We ran r²SCAN on Ti6MnGe2 [P-62m] and found that its E_above_hull is 52 meV per atom, its E_coh per atom is 4.77 eV/atom, its total DOS at the Fermi energy is 0.77 per eV per atom, its unenhanced Sommerfeld coefficient γ is 16.38 mJ/(mol K²) and its volumetric mass density is 5.64 g/cc.

When monoclinic GePt4Si3 [Pm] is calculated with r²SCAN, the E_above_hull is 11 meV per atom, the E_coh per atom is 5.71 eV/atom, the total DOS at the Fermi energy is 0.23 per eV per atom, the unenhanced Sommerfeld coefficient γ is 4.32 mJ/(mol K²), the volumetric mass density is 12.61 g/cc and the formation enthalpy with spin-orbit coupling is -0.603 eV/atom.

We ran r2SCAN+rVV10 on monoclinic MnNi3Te8 [C2/m] and found that its E_above_hull is 30 meV per atom, its E_coh per atom is 3.44 eV/atom, its total DOS at the Fermi energy is 0.49 per eV per atom, its unenhanced Sommerfeld coefficient γ is 13.8 mJ/(mol K²), its volumetric mass density is 7.35 g/cc and its formation enthalpy with spin-orbit coupling is -0.257 eV/atom.

When tetragonal AsNi4 [I4/m] is calculated with r²SCAN, the E_above_hull is 88 meV per atom, the E_coh per atom is 4.36 eV/atom, the total DOS at the Fermi energy is 0.90 per eV per atom, the unenhanced Sommerfeld coefficient γ is 10.65 mJ/(mol K²) and the volumetric mass density is 9.34 g/cc.

We ran r²SCAN on monoclinic Mo7W5 [P2/m] and found that its E_above_hull is 7 meV per atom, its E_coh per atom is 6.60 eV/atom, its total DOS at the Fermi energy is 0.51 per eV per atom, its unenhanced Sommerfeld coefficient γ is 14.3 mJ/(mol K²), its volumetric mass density is 13.97 g/cc and its formation enthalpy with spin-orbit coupling is 0.008 eV/atom.

We ran r²SCAN on TiCoPtGa [F-43m] and found that its E_above_hull is 0.0 meV per atom, its E_coh per atom is 5.21 eV/atom, its total DOS at the Fermi energy is 0.18 per eV per atom, its unenhanced Sommerfeld coefficient γ is 1.68 mJ/(mol K²), its volumetric mass density is 11.03 g/cc and its formation enthalpy with spin-orbit coupling is -0.718 eV/atom.

When monoclinic Co2Ni3Pt4 [C2/m] is calculated with r²SCAN, the E_above_hull is 47 meV per atom, the E_coh per atom is 5.21 eV/atom, the total DOS at the Fermi energy is 0.76 per eV per atom, the unenhanced Sommerfeld coefficient γ is 16.11 mJ/(mol K²), the volumetric mass density is 15.18 g/cc and the formation enthalpy with spin-orbit coupling is -0.077 eV/atom.

We ran r²SCAN on orthorhombic Co3Ga8Y3 [Immm] and found that its E_above_hull is 44 meV per atom, its E_coh per atom is 4.03 eV/atom, its total DOS at the Fermi energy is 0.31 per eV per atom, its unenhanced Sommerfeld coefficient γ is 10.2 mJ/(mol K²) and its volumetric mass density is 6.97 g/cc.